DFT results

r2SCAN with HSE06 band edges gives nitrogen incorporated on the sulfur sublattice in wurtzite-stannite Ag2ZnSiS4 (site 2a at 0 0.65 0.32, in the growth that favours it most) a formation energy (charge +1, Fermi level at VBM) of 3.63 eV, a formation energy (charge 0, Fermi level at VBM) of 2.71 eV and a formation energy (charge -1, Fermi level at VBM) of 3.50 eV.